Calculated properties

At the r2SCAN+rVV10 level, Y4BiSe3 (yttrium bismuth selenide) (space group Pm-3m) shows a net magnetic moment of 0.00 μB/atom.